{"formula": "Cd in a 1000 nm thick Ga₁₈In₁₈N₃₆ layer doped to 2 × 10¹⁷ cm⁻³", "xc": "VASP (PBE)", "defect level (VBM = 0) [eV]": 0.2221, "decimal logarithm of the non-radiative Shockley–Read–Hall lifetime [s]": -4.95, "power conversion efficiency [%]": 22.5}
{"formula": "C in Ga32In4N36", "xc": "VASP (PBE+U)", "defect level (VBM = 0) [eV]": 0.7991, "hole capture barrier ΔEb [eV]": 0.127, "decimal logarithm of the coefficient of hole capture [cm³/s]": -5.92, "radiative capture coefficient for electrons [10⁻¹³ cm³/s]": 0.480}
{"formula": "germanium defect in Al₁₁Ga₂₅N₃₆", "xc": "VASP (PBE+U)", "defect level (VBM = 0) [eV]": 1.920, "deep-level transient spectroscopy (DLTS) peak temperature [K]": 1920, "emitted photon energy hν [eV]": 1.66, "radiative capture coefficient for electrons [10⁻¹³ cm³/s]": 0.174}